Q: What does r2SCAN meta-GGA give for scheelite-type gadolinium vanadate?
A: The computed band gap is 3.26 eV.